DFT results

inverse perovskite Ca3SnO, biaxially strained by +2.25% in the (110) plane, cell otherwise fixed
functional: r2SCAN+D3(BJ)
energy relative to the unstrained cell: 10.71 meV/atom
mean in-plane stress, positive in tension: 3.298 GPa

Sc2AlN3 in I4/mmm, -1% biaxial strain in the (001) plane
functional: DFT-PBEsol
energy relative to the unstrained cell: 3.011 meV/atom
mean in-plane stress, positive in tension: -4.686 GPa

BeHg2Zn2Se5 in I-4m2, +1.2% uniaxial strain along [100]
functional: DFT-PBEsol
energy relative to the unstrained cell: 0.672 meV/atom
uniaxial stress, positive in tension: 0.762 GPa

Ge2ZrF8 in No. 12, uniaxial [010] strain of +0.5%
functional: r2SCAN+rVV10
energy relative to the unstrained cell: -0.054 meV/atom
uniaxial stress, positive in tension: 0.565 GPa

L21 MnCo2Al, (001) biaxial strain, ε = +0.8%
functional: MACE-MPA-0 (machine-learned potential)
energy relative to the unstrained cell: 1.187 meV/atom
mean in-plane stress, positive in tension: 2.032 GPa

gurimite (barium orthovanadate), uniaxial [1-100] strain of -0.75%
functional: DFT-r2SCAN
energy relative to the unstrained cell: 0.231 meV/atom
uniaxial stress, positive in tension: -0.619 GPa

IrCu4Ag in No. 156, uniaxial [11-20] strain of +1%
functional: DFT-HSE06
energy relative to the unstrained cell: 0.686 meV/atom
uniaxial stress, positive in tension: 1.756 GPa

half-Heusler ScAuSn in No. 216, uniaxial [001] strain of -3%
functional: DFT-r2SCAN
energy relative to the unstrained cell: 6.815 meV/atom
uniaxial stress, positive in tension: -3.248 GPa

Hf3ZrCN2 in No. 160, uniaxial [11-20] strain of +3%
functional: PET-OMAD-S (machine-learned potential)
energy relative to the unstrained cell: 10.79 meV/atom
uniaxial stress, positive in tension: 8.400 GPa

tetragonal diplatinum silicide, uniaxial [001] strain of -1%
functional: MACE-MPA-0 (machine-learned potential)
remark: doubtful
energy relative to the unstrained cell: 0.634 meV/atom
uniaxial stress, positive in tension: -1.362 GPa

Cd5SSe3Te in R3m, -2.4% uniaxial strain along [11-20]
functional: PET-MAD-S 1.6 (machine-learned potential)
energy relative to the unstrained cell: 2.356 meV/atom
uniaxial stress, positive in tension: -1.065 GPa

Mg4Zn3O7 in No. 166, (0001) biaxial strain, ε = -3%
functional: MACE-MPA-0+D3(BJ) (machine-learned potential)
energy relative to the unstrained cell: 19.94 meV/atom
mean in-plane stress, positive in tension: -11.46 GPa